Calculated properties

With r²SCAN, we obtain for Ti2VZn in P4/mmm a magnetic moment per atom of 0.00 μ_B/atom. Calculations on LiTlTiO3 in Cmcm with r²SCAN yield an average Li Bader charge of 0.91 e, an average Tl Bader charge of 0.71 e, an average Ti Bader charge of 2.22 e and an average O Bader charge of -1.28 e. Calculations on SrLaS2F in P4/nmm with r²SCAN yield an average Sr Bader charge of 1.66 e, an average La Bader charge of 1.89 e, an average S Bader charge of -1.34 e and an average F Bader charge of -0.86 e. Calculations on monoclinic Cu2SiS3 in Cc with r²SCAN yield a Kurtz–Perry effective second-harmonic generation coefficient d_KP of 22.6 pm/V, a maximum SHG coefficient d for parallel pump and harmonic polarizations of 35.6 pm/V and a Miller's delta of 0.069 pm/V. With r²SCAN, we obtain for Ni2ZnAl in Fm-3m a magnetic moment per atom of 0.00 μ_B/atom. With PBEsol+DMFT, we obtain for Ti3Ru in Fm-3m a computed energy gap of 0.00 eV. With r²SCAN, we obtain for Ho2Pd2Pb in P4/mbm a compression modulus of 93 GPa. Calculations on ZnCoCr4O8 in F-43m (at 600 K) with r²SCAN+U yield a frequency at 50% cumulative lattice thermal conductivity of 81 cm-1 and a frequency at 90% cumulative lattice thermal conductivity of 239 cm-1.